Calculated properties

1. indium monoselenide (Pnnm): HSE06 hybrid DFT calculated band gap 1.17 eV; vs experiment: InSe (phase not stated): band gap 1.3 eV (300 K)
2. BaNb₇O₉ (P4/mmm): PBEsol+DMFT at 600 K, paramagnetic mass enhancement by DMFT 1.11, electronic heat capacity coefficient γ by DMFT, per formula unit 13.0 mJ/(mol K²), instantaneous local moment by DMFT 1.58 μB, lasting local moment by DMFT 0.12 μB, paramagnet's gap by DMFT 0.0 eV
3. Tl2Zn3Cl8 (C2/m): r2SCAN+rVV10 mean Bader charge (Tl) 0.79 e, mean Bader charge (Zn) 1.19 e, mean Bader charge (Cl) -0.64 e
4. Sc₃Te₂ (Pnma): r2SCAN meta-GGA elastic constant (C44) 58.6 GPa, elastic constant (C55) 37.5 GPa, elastic constant (C66) 53.8 GPa
5. Sr₂Pd₂In (C2/c), neutral indium vacancy defect, indium chemical potential at its upper limit: r2SCAN meta-GGA unrelaxed formation energy 2.41 eV, change of net moment 0.0 μB
6. potassium strontium hexanitrocuprate(II) (Fmmm), (0 1 0) facet, N-terminated, with K₂O₄ beneath and, on the other side, terminated by 2 O, with SrCuN₄O₄ beneath: r2SCAN meta-GGA mean surface energy 0.28 J/m², empty surface states below conduction bottom 0.42 eV, mean tensile surface stress averaged over directions 0.8 N/m
7. Ag₄Au₃Sn₂ (C2/m): r2SCAN meta-GGA states at the Fermi level 0.30 per eV per atom
8. YOF (Fddd): r2SCAN meta-GGA bulk over shear modulus 2.29, longitudinal sound speed 6.69 km/s, transverse sound speed 3.52 km/s, mean sound speed 3.93 km/s, Debye temperature 481 K, minimum lattice thermal conductivity 1.3 W/(m K)
9. RbTlI₂ (P4/mmm): r2SCAN+rVV10 mean Bader basin volume (Rb) 27.6 Å³, mean Bader basin volume (Tl) 33.1 Å³, mean Bader basin volume (I) 47.3 Å³
10. zinc-blende magnesium selenide, magnesium vacancy defect: r2SCAN+rVV10 with HSE06 band edges (remark: further charges may be stable) transition level above valence band (+2/-1) 0.89 eV, transition level below conduction band (+2/-1) 2.77 eV, transition level above valence band (-1/-2) 2.31 eV, transition level below conduction band (-1/-2) 1.35 eV
11. CdAlSbSe (R3m): HSE06+D3 energy of formation -0.46 eV/atom
12. yttrium oxyorthogermanate (Pnma), hole transport: HSE06 with spin–orbit coupling Seebeck coefficient at 600 K (doping 1e+18 per cm³) 799 μV/K, Seebeck coefficient at 600 K (doping 1e+19 per cm³) 601 μV/K, Seebeck coefficient at 600 K (doping 1e+20 per cm³) 402 μV/K, Seebeck coefficient at 600 K (doping 1e+21 per cm³) 198 μV/K
13. Mg₃Ag₅Sn (P6₃/mcm): r2SCAN meta-GGA volume 18.7 Å³/atom
14. ScZr₂NbZn₈ (R3m): r2SCAN meta-GGA log moment slope with log volume 0.64, hydrostatic bulk modulus 115 GPa
15. Ti6FeGe2 (P-62m): r2SCAN meta-GGA field gradient Vzz (Fe) 9.55 ×10²¹ V/m², field gradient's asymmetry (Fe) 0.01, field gradient Vzz (Ge) 11.9 ×10²¹ V/m², field gradient's asymmetry (Ge) 0.00, quadrupole coupling size (Ge) 56.2 MHz, highest NQR line (Ge) 9.37 MHz
16. LiZnAlF₆ (P3̄1c): r2SCAN meta-GGA bulk modulus 59 GPa
17. (CH₄)₈(CS₂) (C2), substitutional boron on the carbon site: r2SCAN+rVV10, against HSE06's band edges defect's acceptor level, above the valence-band top 2.65 eV, defect's deepest level, from the nearer band edge 2.21 eV, peak energy of the acceptor's emission 2.61 eV, defect's classical barrier to capture 38.40 eV
18. Sc₃Cu₄Ge₄ (Immm): r2SCAN meta-GGA phonon energy below which half of the resistivity at 77 K lies 14 meV
19. CuCr(NH3)4O4 (C2/c): HSE06 hybrid DFT sizes of the largest moments within atomic spheres (Cu) 0.71 μB
20. Zn2SnSiAs4 (I-4), P on Si's site: r2SCAN with HSE06 band edges emission width at 300 K (hole capture at charge 0) 0.23 eV
21. Sr₂CN₂ClBr (Cm), substitutional gallium on the carbon site, 12.5% Ga doping: HSE06 hybrid DFT calculated widest gap near the Fermi level 2.970 eV, calculated gap between filled and empty levels 1.755 eV, net spin moment of the cell 1 μB, largest spin moment on one atom 0.607 μB
22. RbPbNbSe₄ (P2₁/m): r2SCAN+rVV10 nearest neighbours (Nb–Se) 2.39 Å, nearest neighbours (Pb–Se) 3.04 Å, nearest neighbours (Rb–Se) 3.40 Å
23. HgGeSe₃ (C222₁), wavelength: 470, thickness: 400, diameter: 20, bias: 0.8, gap: HSE06, bands: semilocal: a photodiode's simulation (drift-diffusion, with HSE06's gap and AMSET on r2SCAN's bands) photodiode bandwidth 23.84 GHz, quantum efficiency at 470 nm 100 %, bandwidth-efficiency product 23.81 GHz, saturation current density 5208.3 A/cm²
24. La₂ScPd₃Al₄ (P4̄m2): r2SCAN meta-GGA nearest neighbours (Pd–Al) 2.52 Å, nearest neighbours (Sc–Al) 2.80 Å, nearest neighbours (La–Al) 3.27 Å
25. C5H12N2S (P21/c), at 0.5 GPa: HSEsol calculated smallest direct gap 5.115 eV, hole mass (harmonic mean over directions) 3.095 m_e
26. Y₃Mg₂RhPt₂Zn (Amm2): r2SCAN meta-GGA states at the Fermi level per eV per atom of its element (Y 4d) 0.78, states at the Fermi level per eV per atom of its element (Rh 4d) 0.33, states at the Fermi level per eV per atom of its element (Pt 5d) 0.13, states at the Fermi level per eV per atom of its element (Zn 3d) 0.006
27. Cu₂CdSiTeSe₃ (Cm), substitutional indium on the cadmium site, at the allowed chemical potentials that minimize its formation energy: r2SCAN with HSE06 band edges formation energy with Fermi level in mid gap 0.55 eV
28. Mg₁₄GaSn (Amm2): r2SCAN meta-GGA volume 22.1 Å³/atom
29. FeNiO₃ (R3̄): PBEsol+SOC calculated band gap 0.00 eV
30. Mg2ZnCdHf2O8 (Imm2), on the lattice of Mg2ZnCdPt2O8: HSE06 hybrid DFT lowest optical phonon at the zone centre (negative if imaginary) 73.11 cm⁻¹
31. ordered Mg₀.₂₅Cd₀.₇₅S₀.₅Te₀.₅ (P3m1): MACE-MPA-0 (machine-learned potential) lowest optical phonon at the zone centre (negative if imaginary) 28.20 cm⁻¹
32. PrH₂(111) contact on ScAl₃N₄(010) [wurtzite (11-20)]: r2SCAN+rVV10 with HSE06 band edges (remark: this method failed a lab check: a barrier's change between two metals on one substrate; 4f levels left out) electron barrier 1.99 eV, hole barrier 3.05 eV